First-principles data

| crystal | space group | method | r2SCAN plasma frequency [eV] | r2SCAN resistivity of a square wire of width 8 nm at room temperature [μΩ-cm] | phonon-limited resistivity at 77 K from the Ziman formula (r2SCAN) [μΩ-cm] | τ<sub>Drude</sub> (300 K, r2SCAN) [fs] | temperature coefficient of resistivity (TCR) due to electron-phonon scattering at room temperature, calculated with r2SCAN [% per K] | resistivity anisotropy ρ<sub>max</sub>/ρ<sub>min</sub> |
|---|---|---|---|---|---|---|---|---|
| CaMgPd | Pnma | DFT (r2SCAN) | 4.57 | 19.9 | 1.66 | 23.9 | 0.360 | 1.37 |